Calculated properties

DFT (r2SCAN) gives Cu2AuZn [P4/nmm] a magnetic moment of 0.00 μB/formula unit.

DFT (r2SCAN) predicts that manganese molybdenum sulfide (MnMoS4) [P2/m] (remark: another spin order may be lower) has a magnetic moment of 4.59 μB/formula unit.

r²SCAN+U predicts that rhabdophane-type CePO4 (remark: the magnetic order is undecided) has a magnetic moment of 0.33 μB/formula unit.

DFT-LDA gives Mn4NiIr3 intermetallic [I4/mmm] (remark: another spin order may be lower) a magnetic moment of 14.65 μB/formula unit.

r²SCAN+U gives NaLi3MoO5 [P-1] a magnetic moment of 0.00 μB/formula unit.

SOGGA11 predicts that Fe2Co3Ni intermetallic [C2/m] (remark: another spin order may be lower) has a magnetic moment of 10.73 μB/formula unit.

PBE+U predicts that Gd2AuAs3 [Pnma] has a magnetic moment of 0.00 μB/formula unit.

r²SCAN+rVV10 predicts that silver vanadium iodide (AgVI3) [R-3] has a magnetic moment of 3.0 μB/formula unit.